ordered InTe0.25S0.75 [C2/m], Cm order with 50% unlike pairs
functional: PBEsol+D3(BJ)
remark: doubtful: it includes the strain energy of another functional's geometry
energy relative to the Pm order: 0.280 meV/atom